First-principles data

[PBEsol] Ca2CoCuO4 in Cmmm: density of states within about 0.4 eV of the Fermi energy = 0.518 states/eV per atom, spin polarization ratio near the Fermi energy = -52.80 %, largest single-site spin moment (m_max) = 2.217 μB
[r2SCAN with HSE06 band edges] CaO5Se2 in Pbca, Cl on the O site (Cl_O), site 8c at 0.1 0.52 0.18, in the growth that favours it most: formation energy (charge +1, Fermi level at VBM) = -0.25 eV, formation energy (charge 0, Fermi level at VBM) = 2.12 eV, formation energy (charge -1, Fermi level at VBM) = 5.07 eV
[HSE06+SOC] As2Ba in Pc, conduction electrons: Seebeck coefficient α for a doping density of 1e+18/cm³ at room temperature = -451 uV/K, Seebeck coefficient α for a doping density of 1e+19/cm³ at room temperature = -257 uV/K, Seebeck coefficient α for a doping density of 1e+20/cm³ at room temperature = -93 uV/K, Seebeck coefficient α for a doping density of 1e+21/cm³ at room temperature = -53 uV/K
[r2SCAN+SOC] O6ReRhSr2 in R-3: density of states within about 0.2 eV of the Fermi energy = 0.216 states/eV per atom, largest single-site spin moment (m_max) = 1.244 μB, maximum absolute local orbital moment = 0.129 μB
[r2SCAN+rVV10] Sr2ScInTe5 in Cmc21: c-axis hole mass m_h,c = 0.67 m_0, m*_h,a = 0.85 m_0, hole effective mass along b = 1.1 m_0
[HSE06] As2BeK2Mg in Ibam: calculated band gap = 2.00 eV
[r2SCAN+U] BMn2O4 in P2_1/c: net spin moment = 0.00 μB per atom
[r2SCAN] Ta5Ni2 in I4/mmm, on the lattice of Ta5Pd2: softest optical mode frequency at q = 0 (negative if unstable) = 56.11 cm-1
[HSE06+SOC] AgZnPS4 in I-4, electrons: Seebeck coefficient α for a doping density of 1e+18/cm³ at 600 K = -756 uV/K, Seebeck coefficient α for a doping density of 1e+19/cm³ at 600 K = -557 uV/K, Seebeck coefficient α for a doping density of 1e+20/cm³ at 600 K = -362 uV/K, Seebeck coefficient α for a doping density of 1e+21/cm³ at 600 K = -174 uV/K
[HSE06] B3KS5 in P1: calculated band gap = 3.63 eV
[HSE06 with r2SCAN's spin-orbit shift] BiOCl/ZrNBr bilayer: calculated band gap of ZrNBr = 2.58 eV, calculated band gap of BiOCl = 3.51 eV
[r2SCAN+rVV10] Ba5SnTe6 in C2/m: VBM-referenced center of mass of the occupied Te 5s partial DOS = -9.48 eV, per-atom electron population of the occupied Te(5p) states = 5.3, VBM-referenced center of mass of the occupied Te 5p partial DOS = -1.08 eV
[r2SCAN+rVV10] FSiSn in P2/c, no spin: volume = 20.2 Å^3/atom
[r2SCAN+SOC] Br3H3NSc in P-1, conduction electrons (remark: The electrons are so heavy that they may hop rather than move in bands, which the calculation assumes): maximum power factor per unit relaxation time (PF/τ) at room temperature = 4.6 ×10¹⁰ W/(m K² s)
[HSE06] CaGaO5Te in C2/c: calculated E_g^SOC = 0.00 eV
[r2SCAN] InLa2Mg3Ni2 in Cm: L* value = 81, a* value = -1, b* value = 1, C* (CIELAB color) = 1
[r2SCAN] AlLi4O6Tc in C2: charge-current spin polarization P_j = 100 %
[r2SCAN] K2NaO8V in I-42m: static dielectric constant = 16.5
[r2SCAN+U] F6LiMnV in P4_2nm: largest spin magnetic moment in an atom-centered sphere = 4.23 μB, splitting between spin-up and spin-down bands averaged over the top 1 eV of filled states = 0.028 eV, mean spin-splitting energy over the first 1 eV of the unoccupied bands = 0.010 eV, E(best non-AM order) − E(best AM order) = 0.3 meV per magnetic atom
[r2SCAN+rVV10] I4/mcm Ta2B(101) on P-3m1 BaMg2As2(0001) (remark: this method failed a lab check: work of separation): separation work = 2.42 J/m^2
[r2SCAN] In4AlNSb4 in R3m: volume = 29.9 Å^3/atom
[r2SCAN+rVV10] Ni(111) on Al-ended LiAlO2(101) (γ-LiAlO2 structure) (remark: this method failed a lab check: a work of adhesion's change between two substrates): ideal work of separation (W_sep) = 1.61 J/m^2, W_adh (upper limit 2 × metal surface energy) = 1.61 J/m^2, Young's contact angle = 110 °
[r2SCAN+SOC] AuN2Te in P-1, conduction electrons (remark: The undoped crystal's own electrons and holes change the coefficient by 10 μV/K or more up to 10¹⁸ per cm³ at 600 K and up to 10¹⁹ at 900 K, and the second set's often at heavier doping and lower temperature too. Those values hang on the gap, and on giving electrons and holes the same relaxation time. r2SCAN usually makes a gap too narrow. HSE06 gives these bands a gap of 1.13 eV): maximum power factor per unit relaxation time (PF/τ) at room temperature = 23 ×10¹⁰ W/(m K² s), maximum power factor per unit relaxation time (PF/τ) at 600 K = 48 ×10¹⁰ W/(m K² s), maximum power factor per unit relaxation time (PF/τ) at 900 K = 65 ×10¹⁰ W/(m K² s)
[r2SCAN+rVV10 shifted to the HSE06 gap] CdCl6InNa in P-31c: zero-frequency electronic refractive index = 1.78, ε_∞ = 3.16, n(589 nm) = 1.81, double refraction at long wavelengths = 0.017, birefringence at 589 nm = 0.018, Abbe coefficient = 37
[r2SCAN+rVV10] BaSe3Zr in C222_1: Ba-5d N(E_F) per eV per Ba atom = 0.002, Zr-4d N(E_F) per eV per Zr atom = 0.027, Se-4p N(E_F) per eV per Se atom = 0.028
[r2SCAN] scheelite-type ScVO4 in I41/a: ε_∞ = 5.53, ionic dielectric constant ε_ion = 16.2, n = 2.35, linear birefringence = 0.166, below-gap reflectance = 0.163, electronic polarisability = 8.98 Å³ per formula unit
[r2SCAN] Cu3Ga8Pd in Pm-3m: real part of the dielectric function at 633 nm = -7.9, imaginary permittivity ε″ at 633 nm = 19
[r2SCAN] Ge2MgO7Sr2 melilite, (100)-oriented surface, terminated by O over Sr: shift of the outer O atoms toward the vacuum, relative to the slab midplane = -0.28 Å
[r2SCAN] glaserite-type HoK3O8V2: bulk modulus = 50 GPa
[HSE06] F7K3La in Cm: calculated E_g (one spin channel) = 8.64 eV
[r2SCAN] Cs3O12Pa4 in Im-3m: density of states at the Fermi energy including spin-orbit interaction = 0.19 per eV per atom
[r2SCAN] IrNi3Y4 in Pmm2: mean net atomic charge of Y from Bader analysis = 1.56 e, mean net atomic charge of Ni from Bader analysis = -1.39 e, mean net atomic charge of Ir from Bader analysis = -2.07 e